Simulation summary

## La2MgZnS5 (Cmc2_1, orthorhombic)
r2SCAN results
band centre from the valence band top (filled shells, S 3p): -2.18 eV

## CsLaI4 (Cmc2_1, orthorhombic)
r²SCAN+rVV10 results
band centre from the valence band top (filled shells, I 5p): -1.11 eV